Calculated properties

| compound | symmetry | case | method | remark | result |
|---|---|---|---|---|---|
| RbPSe2S | Immm | at 300 K | r²SCAN+rVV10 | - | frequency below which heat is carried (50%) 30 cm-1; frequency below which heat is carried (90%) 207 cm-1 |
| Y$_3$Mg$_3$PtCuAg | P$\bar{6}$ | - | r2SCAN | - | states at the Fermi level 0.79 per eV per atom |
| monoclinic ZrO2 | P21/c | F on O's site next to Sr on Zr's site | HSE06 | the host may rearrange around F_O–Sr_Zr(+1); the host may rearrange around Sr_Zr(0) | binding energy (positive if they attract) (F_O(+1) + Sr_Zr(0) → F_O–Sr_Zr(+1)) 0.51 eV |
| lithium strontium cobalt fluoride (LiSrCoF$_6$) | P2$_1$/c | - | r²SCAN+U | - | rms displacement at 298 K (Li, a) 0.123 Å; rms displacement at 298 K (Li, b) 0.129 Å; rms displacement at 298 K (Li, c) 0.151 Å; rms displacement at 298 K (Sr, a) 0.095 Å; rms displacement at 298 K (Sr, b) 0.099 Å; rms displacement at 298 K (Sr, c) 0.091 Å |
| Ho-Ga compound HoGa$_3$ | P6$_3$/mmc | - | r2SCAN | - | nearest neighbours (Ga–Ga) 2.68 Å; nearest neighbours (Ho–Ga) 2.92 Å |
| potassium mercury neptunium chloride (KHg$_2$Np$_3$Cl$_{12}$) | C2/m | - | r²SCAN+U | - | field gradient Vzz (K) -1.92 ×10²¹ V/m²; field gradient's asymmetry (K) 0.45; quadrupole coupling size (K) 2.80 MHz; highest NQR line (K) 1.45 MHz |
| Cd$_3$PClI$_2$ | Pm | - | HSE12s | - | calculated smallest direct gap 2.049 eV |
| cesium silver antimonide (Cs$_3$Ag$_3$Sb$_2$) | R$\bar{3}$m | - | r²SCAN+rVV10 | - | energy above hull 0.0 meV/atom; cohesive energy 2.60 eV/atom; density 5.54 g/cm³; formation energy with spin-orbit coupling -0.419 eV/atom |
| lithium cobalt chloride (Li$_2$CoCl$_4$) | P2/m | - | r²SCAN+U | - | elastic constant (C11) 48.6 GPa; elastic constant (C12) 15.6 GPa; elastic constant (C13) 13.7 GPa; elastic constant (C22) 71.3 GPa; elastic constant (C23) 13.6 GPa; elastic constant (C33) 49.2 GPa |
| CsOH | Pnma | point defect $\mathrm{K_{Cs}}$ | r²SCAN with HSE06 band edges | - | unpaired electrons (charge 0) 0.00; unpaired electrons (charge -1) 1 |
| zirconium tin sulfide (ZrSnS$_3$) | Pnma | point defect $\mathrm{Al_{Zr}}$, defect formation energy minimized over growth conditions | r²SCAN+rVV10 with HSE06 band edges | - | formation energy with Fermi level in mid gap 0.52 eV |
| barium gallium iodide (BaGa$_2$I$_8$) | C2/m | - | HSE06 | - | calculated least direct gap 2.97 eV; calculated band gap with spin-orbit coupling 2.62 eV; calculated least direct gap with spin-orbit coupling 2.68 eV |